- VOF (Pmn21), couplings: orders-hse06, transition: Curie, tesla: 5: classical Monte Carlo in a field (on HSE06's couplings and r2SCAN+U's moments) maximum magnetic entropy change for a field change of 5 T 8.3 J/(kg K), volumetric ΔS$_{max}$ magnitude (0–5 T) 36 mJ/(cm³ K)
- iron antimonide Fe$_2$Sb (I4/mmm, tetragonal): r²SCAN cell volume per atom 16 A^3/atom
- Sc$_2$O$_2$S (P6$_3$/mmc, hexagonal): r2SCAN with HSE06 band edges p-type Fermi-level pinning energy relative to the valence band maximum -0.02 eV, n-type pinning energy below the conduction band minimum -0.51 eV
- Sr2CdH6 (Fm-3m): PET-OMAD-S (machine-learned potential) wavenumber of the lowest-lying optical phonon at the Brillouin zone centre (negative if imaginary) -129.1 cm^-1
- Be$_2$SnGeP$_4$ (I$\bar{4}$, tetragonal), (0 0 1) surface, top layer half a plane of P, then BeSn, from the bulk band edges: r²SCAN surface ionization energy 4.6 eV
- BaAu3GaAl (Cmcm): r²SCAN nearest-neighbour bond length d(Au–Al) 2.47 Å, nearest-neighbour bond length d(Au–Ga) 2.50 Å, nearest-neighbour bond length d(Ba–Au) 3.33 Å
- YNi$_4$PSe$_4$ (C2/m, monoclinic): r2SCAN+rVV10 cell volume per atom 20 A^3/atom
- intermetallic Ti$_2$Cu$_3$Al (Cmmm, orthorhombic), (1 0 0) surface, d$_{slab}$ = 8.3 Å: r²SCAN (remark: doubtful: it includes the strain energy of another functional's geometry) surface energy per unit area 1.7 J/m2